Computed values

1. ordered Hf0.5Zr0.5O2 (space group No. 7), La_Hf–Al_Hf complex, an ordered alloy: HSE06 hybrid DFT (remark: the host may rearrange around Al_Hf–La_Hf(0)) metastable ε(−1/0) − E_v 1.87 eV, metastable E_c − ε(−1/0) 3.71 eV
2. Si2N2O (space group Cmc21), Si vacancy: HSE06 hybrid DFT (remark: v_Si can rearrange into a lower defect) metastable ε(−1/0) − E_v 2.88 eV, metastable E_c − ε(−1/0) 3.73 eV